Simulation summary

NiAs-type TiSb (P6$_{3}$/mmc, #194)
functional: revTPSS
unit cell volume: 87.20 Å³
number of atoms in the cell: 4

SrFe(CO$_{3}$)$_{2}$ (P$\bar{1}$, #2)
functional: r2SCAN+U
unit cell volume: 118.4 Å³
number of formula units Z: 1

ScNi$_{4}$Ga (F$\bar{4}$3m, #216)
functional: SCAN
unit cell volume: 297.4 Å³
number of formula units Z: 4

Al$_{4}$Sb$_{2}$AsP (P$\bar{4}$2m, #111)
functional: WC
unit cell volume: 204.9 Å³
number of formula units Z: 1

Ni3(AsO4)2 (P21/c)
functional: r2SCAN+U
unit cell volume: 296.9 Å³
number of atoms in the cell: 26

Sn$_{3}$Si$_{2}$C$_{3}$ (Fmm2, #42)
functional: BEEF-vdW
unit cell volume (Z = 4): 588.7 Å³

Au$_{8}$Ag$_{2}$InSn (C2/m, #12)
functional: PET-MAD-S 1.6 (machine-learned potential)
unit cell volume (24 atoms): 443.2 Å³
volume per atom: 18.47 Å³

CoRuIr$_{3}$ (C2/m, #12)
functional: r2SCAN
unit cell volume (Z = 4): 270.0 Å³
volume per atom: 13.50 Å³

monoclinic Ag2CuSbO4 (Cm)
functional: r2SCAN+rVV10
unit cell volume: 1891 Å³
number of atoms in the cell: 144

MnCoS$_{2}$ (P$\bar{4}$m2, #115)
functional: rev-vdW-DF2
unit cell volume (4 atoms): 64.23 Å³
volume per atom: 16.06 Å³

Zr7Zn (C2)
functional: PBEsol
unit cell volume: 340.0 Å³
number of formula units Z: 2

TiNbSi$_{2}$ (R$\bar{3}$m, #166)
functional: SevenNet-l3i5 (machine-learned potential)
remark: doubtful: it relaxed to a cell whose proportions differ from the given one's by over 8%
unit cell volume (hexagonal axes, Z = 3): 203.2 Å³